Simulation summary

According to r2SCAN+rVV10, Tl₅BiS₄ in C2/m has a modulus of rigidity (G) of 13.3 GPa, a Young's modulus E of 34.2 GPa, a Poisson's ratio of 0.29, a density of 7.93 g cm⁻³, a bulk modulus B of 24.0 GPa and an A^U of 2.2.

At the r2SCAN+rVV10 level, NbO₂I in Pnma shows a modulus of rigidity (G) of 29.2 GPa, a Young's modulus E of 72.2 GPa, a Poisson's ratio of 0.24, a density of 5.42 g cm⁻³, a bulk modulus B of 34.7 GPa and an A^U of 3.3.